Computed values

- Sc6Zn2CN [Fm-3m]: DFT-r2SCAN formation energy -0.81 eV/atom
- tetragonal BaRaTe6 [No. 81]: PET-MAD-S 1.6 (machine-learned potential) formation energy -1.05 eV/atom
- SnZnGe2O6 [R3], R3 order with 29% unlike pairs: DFT-r2SCAN formation energy -1.50 eV/atom
- tetragonal Li3SnTe [No. 129]: DFT-PBEsol formation energy -0.71 eV/atom